Calculated properties

| Crystal | Symmetry | Method | Result |
|---|---|---|---|
| VOF3 | Cm | r2SCAN+rVV10 shifted to the HSE06 gap | refractive index at long wavelengths 1.85; electronic permittivity 3.42; refractive index at 589 nm 1.89; birefringence at long wavelengths 0.186; birefringence at 589 nm 0.197; Abbe number 28 |
| Sm₄GaSbS₉ | Aea2 | r2SCAN shifted to the HSE06 gap | refractive index at long wavelengths 2.64; electronic permittivity 6.98; refractive index at 589 nm 2.83; birefringence at long wavelengths 0.122; birefringence at 589 nm 0.162; Abbe number 11 |
| C9H10 | P21/c | r2SCAN+rVV10 shifted to the HSE06 gap | refractive index at long wavelengths 1.80; electronic permittivity 3.25; refractive index at 589 nm 1.86; birefringence at long wavelengths 0.348; birefringence at 589 nm 0.419; Abbe number 17 |
| Tl₂SmHoS₄ | P2/m | r2SCAN+rVV10 shifted to the HSE06 gap | refractive index at long wavelengths 2.59; electronic permittivity 6.69; refractive index at 589 nm 2.77; birefringence at long wavelengths 0.066; birefringence at 589 nm 0.084; onset of direct absorption at 1 per μm 3.14 eV |
| Co₂O₃ | R3̄ | r2SCAN+U shifted to the HSE06 gap | refractive index at long wavelengths 2.56; electronic permittivity 6.54; refractive index at 589 nm 2.73; birefringence at long wavelengths 0.022; birefringence at 589 nm 0.009; Abbe number 11 |
| Cs₃PO₃S | P2₁/m | r2SCAN shifted to the HSE06 gap | refractive index at long wavelengths 1.75; electronic permittivity 3.07; refractive index at 589 nm 1.78; birefringence at long wavelengths 0.056; birefringence at 589 nm 0.062; Abbe number 37 |
| Cs₂Co(CO₃)₂ | C2/m | r2SCAN+U+rVV10 shifted to the HSE06 gap | refractive index at long wavelengths 1.70; electronic permittivity 2.91; refractive index at 589 nm 1.72; birefringence at long wavelengths 0.152; birefringence at 589 nm 0.164; Abbe number 52 |
| Cu(HSO4)2 | P21/c | r2SCAN shifted to the HSE06 gap | refractive index at long wavelengths 1.58; electronic permittivity 2.51; refractive index at 589 nm 1.60; birefringence at long wavelengths 0.043; birefringence at 589 nm 0.049; Abbe number 46 |